## InSnAs [P-3m1], start: HSE06
G0W0@HSE06 with spin-orbit coupling results
G₀W₀ margin of the topological class: 0.37 eV
signed inversion gap at the G0W0 level (negative when bands are inverted): -0.70 eV
lasting inversion energy from one-shot GW: -0.37 eV